Calculated properties

rVV10 run on rhombohedral OTl2 (space group R-3m), 2D form, N = 4 layers finished: cleavage energy = 0.44 J m⁻²